DFT results

formula; symmetry; system; method; remark; result; measured
Mg3CaGeN4; Cm; magnesium-site vacancy (VMg), Wyckoff position 2a (0.79, 0, 0.15); r2SCAN with HSE06 band edges; -; "double acceptor level (1-/2-) above E_v 1.14 eV; double acceptor level (1-/2-) below E_c 1.19 eV"; -
cuprite Cu2O; -; chlorine-on-oxygen substitution (ClO); DFT-HSE06; the host may rearrange around Cl_O(-1); "transition level (1+/1-) above E_v 1.27 eV; transition level (1+/1-) below E_c 0.76 eV"; -
ScSbSe3; P2_1/m; nitrogen-on-selenium substitution (NSe), at (0.78, 0.25, 0.51) on a 2e lattice site; r2SCAN+rVV10 with HSE06 band edges; -; "acceptor level (0/1-) above E_v 0.03 eV; acceptor level (0/1-) below E_c 1.10 eV"; -
Sr3BaF8; Pm-3m; lithium-on-strontium substitution (LiSr); r2SCAN with HSE06 band edges; -; "donor level (1+/0) above E_v 1.17 eV; donor level (1+/0) below E_c 7.46 eV; acceptor level (0/1-) above E_v 1.38 eV; acceptor level (0/1-) below E_c 7.24 eV"; -
diamond-cubic Ge; Fd-3m; Te on Ge's site; r2SCAN with HSE06 band edges; -; "double donor level (2+/1+) above E_v 0.41 eV; double donor level (2+/1+) below E_c 0.35 eV; donor level (1+/0) above E_v 0.74 eV; donor level (1+/0) below E_c 0.03 eV"; Ge (Fd-3m): defect level below the conduction band 0.3 eV (for Te, double donor, second ionization), defect level below the conduction band 0.3 eV (for Te, donor, second of two levels), defect level below the conduction band 93.5 meV (single crystal, for Te, donor, in liquid He, from fit of low-field Landau-level oscillations, magneto-photoconductivity), defect level below the conduction band 0.1 eV (for Te, donor)
MgCdO2; R-3m; interstitial H; DFT-HSE06; -; "donor level (1+/0) above E_v 2.92 eV; donor level (1+/0) below E_c 0.02 eV"; -
YAM (Al2Y4O9); -; zirconium-on-yttrium substitution (ZrY), at (0.28, 0.09, 0.81) on a 4e lattice site; DFT-HSE06; further charges may be stable; "transition level (1+/1-) above E_v 5.39 eV; transition level (1+/1-) below E_c 0.74 eV"; -
Ga2MgSe2S2; R-3m; sulfur-site vacancy (VS); r2SCAN+rVV10 with HSE06 band edges; further charges may be stable; "double donor level (2+/1+) above E_v 0.81 eV; double donor level (2+/1+) below E_c 1.57 eV; donor level (1+/0) above E_v 0.85 eV; donor level (1+/0) below E_c 1.53 eV"; -
Bi2S6O21; P-1; fluorine-on-oxygen substitution (FO), crystallographic site 2i, (x, y, z) = (0.26, 0.72, 0.44); r2SCAN with HSE06 band edges; -; "acceptor level (0/1-) above E_v 3.33 eV; acceptor level (0/1-) below E_c 2.62 eV"; -
NaCl-type RbH; -; cadmium-on-rubidium substitution (CdRb); r2SCAN+rVV10 with HSE06 band edges; -; "transition level (1+/1-) above E_v 2.77 eV; transition level (1+/1-) below E_c 1.13 eV"; -
AgMoO6P; P2_1/c; carbon-on-oxygen substitution (CO), at (0.04, 0.16, 0.76) on a 4e lattice site; DFT-HSE06; -; "transition level (4+/3+) above E_v 0.71 eV; transition level (4+/3+) below E_c 2.64 eV"; -
Ag2BaS2; P-3m1; gadolinium-on-silver substitution (GdAg); DFT-HSE06; "further charges may be stable; 4f levels left out"; "double donor level (2+/1+) above E_v 1.91 eV; double donor level (2+/1+) below E_c 0.05 eV; donor level (1+/0) above E_v 1.95 eV; donor level (1+/0) below E_c 0.01 eV"; -